Ag7PbP3S12 (P21/c) | optB88-vdW | heat of formation -0.24 eV per atom